DFT results

compound & symmetry & case & functional & result \\
\hline
monoclinic As2Se2S & C2/m, #12 & Ge_As defect, site 4i at 0.11 0 0.42, in the growth that favours it most & r2SCAN+rVV10 with HSE06 band edges & formation energy with Fermi level at valence band top (charge +1) 1.00 eV; formation energy with Fermi level at valence band top (charge 0) 0.92 eV; formation energy with Fermi level at valence band top (charge -1) 0.93 eV \\
Pb3P2Se6 & P-3 & +1% uniaxial strain along [1-100] & r2SCAN & calculated smallest direct gap 1.529 eV \\